Compound	Symmetry	Method	Result
Bi$_4$MgTe$_7$	P$\bar{3}$m1	HSEsol	calculated minimum direct band gap 0.86 eV; D$_{calc}$ 7.47 g/cm³; energy above the convex hull of competing phases 5 meV per atom
Mg$_2$In$_2$Se$_5$	P$\bar{3}$m1	DFT-HSE06	calculated minimum direct band gap 1.45 eV; calculated E$_g$^SOC 1.31 eV; calculated direct band gap with SOC 1.31 eV